Simulation summary

HSE06 gives interstitial Ta in B-O5Ta2 (remark: further charges may be stable) a (5+/3+) charge transition level above the VBM of 3.60 eV, a (5+/3+) charge transition level below the CBM of 1.10 eV, a (3+/+) charge transition level above the VBM of 3.83 eV, a (3+/+) charge transition level below the CBM of 0.88 eV, a (+/−) charge transition level above the VBM of 4.22 eV and a (+/−) charge transition level below the CBM of 0.48 eV.

r²SCAN predicts that Ni3Zn2Ge in Cmmm (remark: metallic, and in good metals electrons carry most of the heat) has a Pugh's ratio B/G of 3.97, a speed of longitudinal sound waves of 5.01 km s⁻¹, a transverse elastic wave velocity vt of 2.18 km s⁻¹, an average sound velocity of 2.46 km s⁻¹, a Debye temperature of 322 K and a κL,min of 1.0 W/(m K).

r2SCAN+rVV10 predicts that BF7Sn2 in P21/m, No. 11 (no spin) has a formation energy of -2.72 eV/atom.

r2SCAN with spin–orbit coupling predicts that conduction electrons in C18H26K2N2O4S4 in P-1, No. 2 has a maximum power factor divided by relaxation time at 300 K of 6.8 ×10¹⁰ W/(m K² s), a maximum power factor divided by relaxation time at 600 K of 6.6 ×10¹⁰ W/(m K² s) and a maximum power factor divided by relaxation time at 900 K of 6.4 ×10¹⁰ W/(m K² s).

r2SCAN with spin–orbit coupling predicts that free holes in tetragonal O4SmV in I41/amd, No. 141 has a maximum power factor divided by relaxation time at 300 K of 24 ×10¹⁰ W/(m K² s), a maximum power factor divided by relaxation time at 600 K of 48 ×10¹⁰ W/(m K² s) and a maximum power factor divided by relaxation time at 900 K of 58 ×10¹⁰ W/(m K² s).

r2SCAN+rVV10 predicts that As6Bi3Sn in R3m, No. 160 has a modulus of rigidity (G) of 18 GPa and an E-modulus of 47 GPa.

r²SCAN gives LaNiZr2N4 in Cmcm a volume magnetization μ0M of 0.11 T and a spin polarization ratio at the Fermi level of -63 %.

r2SCAN+rVV10 predicts that Br6KLiZn2 in C2/c, No. 15 has an energy above the convex hull of 52 meV atom⁻¹, a cohesive energy of the solid of 2.79 eV/atom and a density of 3.56 g/cm3.

r²SCAN predicts that the S interstitial in ordered Hf0.75Zr0.25N in P63/mmc, No. 194 (remark: with one N atom pushed out of its site, with the framework broken) has a single-atom sulfur binding energy in the host of -4.71 eV.

r2SCAN+rVV10 gives Pb2YInS5 in Cmc21 a formation energy of -1.18 eV/atom.

r2SCAN+U gives Ni2Fe3W(PO4)6 in R3 a separation of the two highest valence bands in the VBM spin channel of 0.89 eV and an energy spacing ΔE between the α- and β-spin valence-band tops of 0.95 eV.

HSE06 gives weberite-type Ag2F7InNi a calculated direct gap Eg^dir of 3.29 eV.